Calculated properties

formula	space group	functional	result
ordered Al0.5Ga1.5Te3	R-3, #148	HSEsol	theoretical energy band gap 0.00 eV
η-Ni2Hf4O	-	r2SCAN meta-GGA	V/N 15.6 A^3/atom
SmVO3	Pnma	r2SCAN+U	O a-axis RMS displacement at 298 K 0.073 Å; rms displacement of O along the b axis at 298 K 0.074 Å; rms vibrational amplitude of oxygen in the c direction at 298 K 0.075 Å
ordered Hf0.5Ti0.5N	P4/mmm, #123	r2SCAN meta-GGA	thermal pressure coefficient along the a axis at room temperature 6.2 MPa/K; b-axis thermal pressure coefficient at room temperature 6.2 MPa/K; thermal pressure slope ∂P_th/∂T along c at room temperature 5.0 MPa/K